PBE+D3(BJ) predicts that MoReS2Se2 (P3m1) has a volume of the unit cell (Z = 2) of 217.3 Å³ and a volume per atom of 18.11 Å³.